Calculated properties

AlMo4S8 in F-43m was studied in r²SCAN shifted to the HSE06 gap, where its direct absorption at 589 nm equals 9.5 per μm and its efficiency of an ideal solar cell 0.5 μm thick by direct absorption equals 21.3 %.